BaCa4Pt2In (C2/m) by r2SCAN => magnetic moment 0.00 μB per formula unit
ZrCr2S4 (C2/m) by LDA => magnetic moment 5.84 μB per formula unit
MoF5 (C2/m) by RPBE (remark: it relaxed far from the starting structure) => magnetic moment 0.00 μB per formula unit
BaZn(CO3)F2 (P63/m) by HSE06 => magnetic moment 0.00 μB per formula unit
Ta7InO19 (P-6c2) by HSE06 => magnetic moment 0.00 μB per formula unit
Rh2CdH2 (I4/mmm) by r2SCAN => magnetic moment 0.00 μB per formula unit
Mn3H13P7O17 (P1) by r2SCAN+U+rVV10 (remark: the magnetic order is undecided) => magnetic moment 0.00 μB per formula unit
Hg2Mn2SeTe3 (P3m1) by PBE (remark: another spin order may be lower) => magnetic moment 5.69 μB per formula unit
ZnBaSiO4 (P63) by r2SCAN+rVV10 => magnetic moment 0.00 μB per formula unit
PdRh5La2B4 (Pmmm) by r2SCAN => magnetic moment 0.00 μB per formula unit
Ga2MgTe2Se2 (P1) by r2SCAN+rVV10 => magnetic moment 0.00 μB per formula unit
SnCuPd (P63/mmc) by r2SCAN => magnetic moment 0.00 μB per formula unit